Simulation summary

TaO2F (space group Imma) | DFT (r2SCAN) (remark: has imaginary modes) | most negative phonon frequency: -28 cm^-1 | maximum phonon frequency: 1081 cm^-1 | maximum longitudinal phonon frequency at the Gamma point: 1081 cm^-1
Ba2HfTiS6 (barium hafnium titanium sulfide) (space group Fm-3m) | DFT (r2SCAN) (remark: has imaginary modes) | most negative phonon frequency: -87 cm^-1 | maximum phonon frequency: 453 cm^-1
CuMg9O10 (copper magnesium oxide) (space group C2/m) | DFT (r2SCAN) (remark: has imaginary modes) | most negative phonon frequency: -172 cm^-1 | maximum phonon frequency: 699 cm^-1 | maximum longitudinal phonon frequency at the Gamma point: 690 cm^-1
BaNb2O3(AsO4)2 (space group R-3m) | DFT (r2SCAN) (remark: has imaginary modes) | most negative phonon frequency: -79 cm^-1 | maximum phonon frequency: 1044 cm^-1 | maximum longitudinal phonon frequency at the Gamma point: 1044 cm^-1
AuIn5Se8 (gold indium selenide) (space group P-42m) | r2SCAN+rVV10 (remark: has imaginary modes) | most negative phonon frequency: -25 cm^-1 | maximum phonon frequency: 237 cm^-1 | maximum longitudinal phonon frequency at the Gamma point: 234 cm^-1
Ca4Zn3F14 (calcium zinc fluoride) (space group P-62m) | DFT (r2SCAN) (remark: has imaginary modes) | most negative phonon frequency: -49 cm^-1 | maximum phonon frequency: 544 cm^-1 | maximum longitudinal phonon frequency at the Gamma point: 544 cm^-1
Rb3HSe2O8 (space group C2/c) | DFT (r2SCAN) (remark: has imaginary modes) | most negative phonon frequency: -606 cm^-1 | maximum phonon frequency: 1578 cm^-1 | maximum longitudinal phonon frequency at the Gamma point: 1578 cm^-1
Pt2Si3 (space group P63/mmc) | DFT (r2SCAN) (remark: has imaginary modes) | most negative phonon frequency: -25 cm^-1 | maximum phonon frequency: 411 cm^-1
lukechangite Na3Ce2(CO3)4F | r2SCAN+U (remark: has imaginary modes) | most negative phonon frequency: -100 cm^-1 | maximum phonon frequency: 1564 cm^-1 | maximum longitudinal phonon frequency at the Gamma point: 1564 cm^-1
Sr2TmNbO6 (strontium thulium niobium oxide) (space group Imm2) | DFT (r2SCAN) (remark: has imaginary modes) | most negative phonon frequency: -169 cm^-1 | maximum phonon frequency: 859 cm^-1
Ba3Ta5O15 (barium tantalum oxide) (space group P4/mbm) | DFT (r2SCAN) (remark: has imaginary modes) | most negative phonon frequency: -13 cm^-1
CaHfF6 (space group Cmme) | DFT (r2SCAN) (remark: has imaginary modes) | most negative phonon frequency: -36 cm^-1 | maximum phonon frequency: 616 cm^-1 | maximum longitudinal phonon frequency at the Gamma point: 616 cm^-1